formula	space group	system	theory	remark	result
AlAu₃Pd	C2/m	neutral nitrogen interstitial (Nᵢ), periodic cell with 30 atoms	DFT-r2SCAN	-	maximum host-atom displacement 0.397 Å
BrHSr	P4/nmm	n-type conduction	r²SCAN with spin–orbit coupling	-	(S²σ/τ)_max at T = 300 K 4.0 ×10¹⁰ W/(m K² s); (S²σ/τ)_max at T = 600 K 14 ×10¹⁰ W/(m K² s); (S²σ/τ)_max at T = 900 K 30 ×10¹⁰ W/(m K² s)
LaYS3	P21/m	-	DFT-r2SCAN	-	E_above_hull 0.0 meV atom⁻¹; atomization energy per atom 5.86 eV/atom; ρ_calc 4.49 g cm⁻³
Ag3BiSe3	R-3	-	DFT-HSE06	-	calculated band-gap energy 1.45 eV
Ag (111)/V₂C (111) (ζ-Fe2N type)	-	-	r²SCAN+rVV10	-	interfacial cleavage energy 2.36 J m⁻²; Wad (capped at 2γ_metal) 2.36 J m⁻²; contact angle 25 °; separation between the metal and substrate slabs 1.66 Å
Sr5Al5Sb	P-6m2	-	DFT-r2SCAN	-	shear modulus of elasticity 23.8 GPa; Young's modulus (Y) 59.0 GPa; negative ratio of transverse to axial strain 0.24; ρ_calc 3.64 g cm⁻³; bulk modulus −V(∂P/∂V) 37.7 GPa; A^U 0.10
1T-NbSe₂	-	vanadium incorporated on the niobium sublattice, 1/9 substitution	r²SCAN+D3(BJ)	-	mean density of states in a window of roughly ±0.4 eV centred on EF 0.436 states/eV per atom; spin polarization near the Fermi level -0.30 %; largest local spin magnetic moment μ_spin 1.908 μB
C₁₂H₁₂F₃NO₃S	P1	-	r²SCAN+rVV10	-	E_above_hull 260 meV atom⁻¹; atomization energy per atom 4.81 eV/atom; ρ_calc 1.70 g cm⁻³
amorphous Y2O3	-	Mo on Y's site, mean over sites	DFT-HSE06	this method missed its lab check; a learned potential made the glass	unrelaxed charge transition level from E_VBM, +3 → +2 in the +3 geometry 3.25 eV; vertical (Franck–Condon) +3 → +2 transition level below the CBM 1.95 eV; unrelaxed charge transition level from E_VBM, +2 → +3 in the +2 geometry 0.87 eV; vertical (Franck–Condon) +2 → +3 transition level below the CBM 4.33 eV; unrelaxed charge transition level from E_VBM, +2 → +1 in the +2 geometry 3.97 eV; vertical (Franck–Condon) +2 → +1 transition level below the CBM 1.22 eV
AuInS₂	P2₁	-	DFT-HSE06	-	calculated band-gap energy 1.61 eV
Ti2AuC	Cmcm	-	DFT-r2SCAN	-	Im ε_inter at ħω = 0.5 eV 67; Im ε_inter at ħω = 0.75 eV 44; Im ε_inter at ħω = 1 eV 27; Im ε_inter at ħω = 1.25 eV 27; Im ε_inter at ħω = 1.5 eV 21; Im ε_inter at ħω = 2 eV 21
BFMg₂O₃	Pnma	beryllium incorporated on the boron sublattice (Be_B)	DFT-HSE06	-	(0/-) acceptor level above the valence band 1.74 eV; (0/-) acceptor level below the conduction band 4.80 eV
HfTiInN	P-3m1	-	DFT-r2SCAN	metallic, and in good metals electrons carry most of the heat	Wiedemann–Franz electronic thermal conductivity at 300 K 21 W/(m·K); Pugh's ratio B/G 1.51; P-wave velocity VP 5.48 km s⁻¹; transverse speed of sound 3.25 km s⁻¹; mean sound velocity vm 3.60 km s⁻¹; Debye characteristic temperature 429 K; minimum phonon thermal conductivity 1.1 W/(m·K)
amorphous Al2O3	-	holes trapped by the film itself, mean over sites	DFT-HSE06	this method missed its lab check; a learned potential made the glass	unrelaxed charge transition level from E_VBM, +2 → +1 in the +2 geometry 5.09 eV; vertical (Franck–Condon) +2 → +1 transition level below the CBM 0.39 eV; unrelaxed charge transition level from E_VBM, +1 → 0 in the +1 geometry 2.55 eV; vertical (Franck–Condon) +1 → 0 transition level below the CBM 2.92 eV
As₃Ba	C2/m	+1.6% (001) biaxial strain	DFT-PBEsol	-	lowest Γ-point phonon frequency excluding acoustic modes (imaginary reported as negative) 46.14 1/cm
F₁₅FeZr₃	R-3c	-	r²SCAN+U	-	magnetic moment 0.26 μB per atom